Simulation summary

1. SrAgAl2 [Cmcm]: r2SCAN meta-GGA energy above the ground-state hull 35 meV per atom, cohesive energy 3.23 eV atom⁻¹, D(E_F) 0.38 per eV per atom, bare electronic specific heat coefficient γ 3.64 mJ/(mol K²), ρ_calc 4.38 g/cc
2. LaMg2P2 [P-3m1]: r2SCAN meta-GGA energy above the ground-state hull 0.0 meV per atom, cohesive energy 3.98 eV atom⁻¹, D(E_F) 0.33 per eV per atom, bare electronic specific heat coefficient γ 3.90 mJ/(mol K²), ρ_calc 3.71 g/cc